Simulation summary

compound, symmetry, case, functional, first-shell Sn bond distance (max.) [Å], strain perpendicular to the (001) plane [%]
Sn3Pb3STe5, Cm, -2.4% biaxial strain in the (001) plane, DFT-HSE06, 3.733, 2.150